crystal, space group, theory, remark, maximum zone-center phonon frequency (no LO-TO splitting) [1/cm]
SnInRh3Se2, "R-3m, rhombohedral", r2SCAN, without LO-TO splitting, 297